DFT results

Hf1 N2 Ti1 (space group P4/mmm, tetragonal), (110) surface plane, slab: large by DFT (r2SCAN) => *OH adsorption energy ΔE from r2SCAN -2.008 eV